MnHf4(PO4)6 in R-3
functional: r²SCAN+U
vibrational contribution to the free energy at 50 K: 90 meV atom⁻¹
vibrational contribution to the free energy at 100 K: 89 meV atom⁻¹
vibrational contribution to the free energy at 200 K: 80 meV atom⁻¹
vibrational contribution to the free energy at 298 K: 65 meV atom⁻¹
vibrational contribution to the free energy at 600 K: -13 meV atom⁻¹
vibrational contribution to the free energy at 1000 K: -168 meV atom⁻¹

Cu3GeO2(PO4)2 in P21/m
functional: r2SCAN
vibrational contribution to the free energy at 50 K: 84 meV atom⁻¹
vibrational contribution to the free energy at 100 K: 83 meV atom⁻¹
vibrational contribution to the free energy at 200 K: 74 meV atom⁻¹
vibrational contribution to the free energy at 298 K: 59 meV atom⁻¹
vibrational contribution to the free energy at 600 K: -20 meV atom⁻¹
vibrational contribution to the free energy at 1000 K: -178 meV atom⁻¹

AgCuAl2Te4 in I-4
functional: r²SCAN+rVV10
vibrational contribution to the free energy at 50 K: 27 meV atom⁻¹
vibrational contribution to the free energy at 100 K: 21 meV atom⁻¹
vibrational contribution to the free energy at 200 K: -4 meV atom⁻¹
vibrational contribution to the free energy at 298 K: -39 meV atom⁻¹
vibrational contribution to the free energy at 600 K: -191 meV atom⁻¹
vibrational contribution to the free energy at 1000 K: -452 meV atom⁻¹

Cu2HgSnTe3Se in Cm
functional: r²SCAN+rVV10
vibrational contribution to the free energy at 50 K: 20 meV atom⁻¹
vibrational contribution to the free energy at 100 K: 12 meV atom⁻¹
vibrational contribution to the free energy at 200 K: -17 meV atom⁻¹
vibrational contribution to the free energy at 298 K: -57 meV atom⁻¹
vibrational contribution to the free energy at 600 K: -226 meV atom⁻¹
vibrational contribution to the free energy at 1000 K: -509 meV atom⁻¹

Ag2NiRhF8 in P2/m
functional: r²SCAN+U
vibrational contribution to the free energy at 50 K: 46 meV atom⁻¹
vibrational contribution to the free energy at 100 K: 42 meV atom⁻¹
vibrational contribution to the free energy at 200 K: 27 meV atom⁻¹
vibrational contribution to the free energy at 298 K: 2 meV atom⁻¹
vibrational contribution to the free energy at 600 K: -114 meV atom⁻¹
vibrational contribution to the free energy at 1000 K: -325 meV atom⁻¹

Sr6CoRu2O12 in C2/m
functional: r²SCAN+U
vibrational contribution to the free energy at 50 K: 54 meV atom⁻¹
vibrational contribution to the free energy at 100 K: 52 meV atom⁻¹
vibrational contribution to the free energy at 200 K: 40 meV atom⁻¹
vibrational contribution to the free energy at 298 K: 20 meV atom⁻¹
vibrational contribution to the free energy at 600 K: -82 meV atom⁻¹
vibrational contribution to the free energy at 1000 K: -273 meV atom⁻¹

AgCoPdO4 in Imma
functional: r²SCAN+U
vibrational contribution to the free energy at 50 K: 71 meV atom⁻¹
vibrational contribution to the free energy at 100 K: 69 meV atom⁻¹
vibrational contribution to the free energy at 200 K: 61 meV atom⁻¹
vibrational contribution to the free energy at 298 K: 46 meV atom⁻¹
vibrational contribution to the free energy at 600 K: -35 meV atom⁻¹
vibrational contribution to the free energy at 1000 K: -198 meV atom⁻¹

CsTmCoS3 in Cmcm
functional: r²SCAN+rVV10
vibrational contribution to the free energy at 50 K: 32 meV atom⁻¹
vibrational contribution to the free energy at 100 K: 27 meV atom⁻¹
vibrational contribution to the free energy at 200 K: 7 meV atom⁻¹
vibrational contribution to the free energy at 298 K: -24 meV atom⁻¹
vibrational contribution to the free energy at 600 K: -162 meV atom⁻¹
vibrational contribution to the free energy at 1000 K: -403 meV atom⁻¹

InAl2CrS6 in C2/c
functional: r2SCAN
vibrational contribution to the free energy at 50 K: 47 meV atom⁻¹
vibrational contribution to the free energy at 100 K: 44 meV atom⁻¹
vibrational contribution to the free energy at 200 K: 31 meV atom⁻¹
vibrational contribution to the free energy at 298 K: 9 meV atom⁻¹
vibrational contribution to the free energy at 600 K: -99 meV atom⁻¹
vibrational contribution to the free energy at 1000 K: -300 meV atom⁻¹

doubly ordered perovskite NaHoNiWO6
functional: r²SCAN+U
vibrational contribution to the free energy at 50 K: 65 meV atom⁻¹
vibrational contribution to the free energy at 100 K: 63 meV atom⁻¹
vibrational contribution to the free energy at 200 K: 53 meV atom⁻¹
vibrational contribution to the free energy at 298 K: 36 meV atom⁻¹
vibrational contribution to the free energy at 600 K: -53 meV atom⁻¹
vibrational contribution to the free energy at 1000 K: -226 meV atom⁻¹

double perovskite La2ZnPtO6
functional: r2SCAN
vibrational contribution to the free energy at 50 K: 56 meV atom⁻¹
vibrational contribution to the free energy at 100 K: 54 meV atom⁻¹
vibrational contribution to the free energy at 200 K: 42 meV atom⁻¹
vibrational contribution to the free energy at 298 K: 22 meV atom⁻¹
vibrational contribution to the free energy at 600 K: -77 meV atom⁻¹
vibrational contribution to the free energy at 1000 K: -266 meV atom⁻¹